Computed values

* Rb2Zn2SnTe4 (C2/m): r2SCAN+rVV10 shifted to the HSE06 gap refractive index n (λ → ∞) 2.82, ε_inf 7.94, refractive index at 589 nm 3.23, long-wavelength Δn 0.238, birefringence (λ = 589 nm) 0.321, photon energy hν at the 1 per micron onset of direct absorption 1.50 eV